tetragonal CdLi2Se4Si (#82), [100] axis strained uniaxially by -0.8% | HSE06 | cell volume per atom: 24.3 Å³/atom
Y3ZnGa3Ge2 (P-62m) | r2SCAN | ε″ (interband, 3 eV): 23 | ε″ (interband, 5 eV): 6.2
tetragonal Bi3Ca4O2Sr2 (#139) | r2SCAN+rVV10 | K0: 47 GPa
monoclinic Ni7Pd3 (#12) | r2SCAN | Fermi-level DOS projected onto Ni 3d orbitals (per eV per Ni atom): 1.32 | Fermi-level DOS projected onto Pd 4d orbitals (per eV per Pd atom): 0.46
monoclinic Cl4Cs2F2Tc (#12) | r2SCAN+rVV10 | mh* along a: 4.4 mₑ | b-axis hole effective mass: 12 mₑ
tetragonal Cu10Fe2S13Sb4 (#121) | r2SCAN | average Bader volume per Cu atom: 13.8 Å3 | average Bader volume per Fe atom: 14.1 Å3 | average Bader volume per Sb atom: 23.6 Å3 | average Bader volume per S atom: 22.5 Å3
orthorhombic Ca5MnN5 (#57) | r2SCAN | number of electrons in occupied 3d states per Mn atom: 5.1 | DOS-weighted average of E − E_VBM over occupied Mn 3d states: -3.61 eV | number of electrons in occupied 2p states per N atom: 4.6 | DOS-weighted average of E − E_VBM over occupied N 2p states: -2.46 eV
orthorhombic potassium metaplumbate (#36) | r2SCAN | elastic constant C11: 78.4 GPa | elastic constant C12: 32.6 GPa | elastic constant C13: 15.2 GPa | elastic constant C22: 55.2 GPa | elastic constant C23: 30.5 GPa | elastic constant C33: 125 GPa
ZrAgB (R3m) | r2SCAN | plasma frequency ωp: 2.38 eV | vF,rms: 3.03 ×10⁵ m/s | ρ0λ product: 29.3 ×10⁻¹⁶ Ω m² | ωp,min: 1.51 eV | Drude plasma energy (maximum over directions): 2.71 eV | best-axis ρλ: 23.3 ×10⁻¹⁶ Ω m²
rhombohedral O3SiV (#148) | r2SCAN+U | calculated band gap Eg: 3.59 eV
tetragonal NbSe4 (#124) | r2SCAN | spectral width of the transparent region above the lowest plasmon frequency: 0.12 eV | hyperbolic bandwidth: 0.33 eV | chroma in the L*a*b* color space: 4 | CIELAB lightness: 67 | CIE a*: 2 | CIELAB yellow-blue coordinate b*: -4
orthorhombic Pb3SeTe2 (#71), in the Ba3SeTe2 lattice | PBEsol (remark: without LO-TO splitting) | maximum zone-center phonon frequency (no LO-TO splitting): 77 cm^-1